{"formula": "orthorhombic Ga2Ag4La", "sg": "Cmmm, orthorhombic", "xc": "r²SCAN", "electrons per atom (filled shells, Ga 4s)": 1.2, "band centre from the Fermi level (filled shells, Ga 4s) [eV]": -6.78, "electrons per atom (filled shells, Ga 4p)": 2.5, "band centre from the Fermi level (filled shells, Ga 4p) [eV]": -2.51}
{"formula": "Sr2NiReO6", "sg": "I4/m", "xc": "r²SCAN+U", "nearest neighbours (Re–O) [Å]": 1.90, "nearest neighbours (Ni–O) [Å]": 2.04, "nearest neighbours (Sr–O) [Å]": 2.61}
{"formula": "trigonal Y4CNS2", "sg": "P-3m1, trigonal", "xc": "r²SCAN", "unscreened plasma energy of free electrons [eV]": 3.10, "least unscreened plasma energy over polarisations [eV]": 1.09, "lowest plasmon [eV]": 1.19, "interband onset [eV]": 0.54, "width of clear window above plasmon [eV]": 0.10, "sunlight absorbed by an opaque piece [%]": 67}
{"formula": "monoclinic ZrInCuTe3", "sg": "P2_1/m, monoclinic", "xc": "r²SCAN+rVV10", "formation energy [eV/atom]": -0.6}
{"formula": "MgCdS2", "sg": "P4/mmm", "xc": "r²SCAN", "energy above hull [meV/atom]": 69, "cohesive energy [eV/atom]": 3.35, "density [g/cm³]": 4.36}
{"formula": "hexagonal RuMg2LiH7", "sg": "P6_3/mmc, hexagonal", "xc": "r²SCAN", "bulk modulus [GPa]": 58}
{"formula": "RbNaMgCdBi2", "sg": "Pmm2", "xc": "MACE-MPA-0 (machine-learned potential)", "remark": "without LO-TO splitting", "highest zone-center phonon frequency [cm-1]": 187}
{"formula": "triclinic AuPSe4", "sg": "P-1, triclinic", "xc": "r²SCAN+rVV10", "energy above hull [meV/atom]": 0.0, "cohesive energy [eV/atom]": 3.10, "density [g/cm³]": 5.27, "formation energy with spin-orbit coupling [eV/atom]": -0.073}
{"formula": "rutile (titanium dioxide)", "case": "Ga on the Ti site paired with an O vacancy", "xc": "HSE06", "remark": "sensitive to the host's soft mode", "transition level above valence band (+2/+1) [eV]": 0.33, "transition level below conduction band (+2/+1) [eV]": 3.05, "transition level above valence band (+1/0) [eV]": 3.13, "transition level below conduction band (+1/0) [eV]": 0.26}
{"formula": "rhombohedral Ba8SbP3I4", "sg": "R-3m, rhombohedral", "xc": "r²SCAN+rVV10", "volume [Å³/atom]": 41}
{"formula": "orthorhombic gallium bismuthide (GaBi)", "sg": "Fmmm, orthorhombic", "xc": "r²SCAN+rVV10", "wavelength (dip in reflectance) [nm]": 460, "reflectance (dip in reflectance) [%]": 78}
{"formula": "trigonal TiNpNaO6", "sg": "P-31c, trigonal", "xc": "HSE06", "calculated least direct gap [eV]": 3.05, "calculated band gap with spin-orbit coupling [eV]": 2.74, "calculated least direct gap with spin-orbit coupling [eV]": 2.74}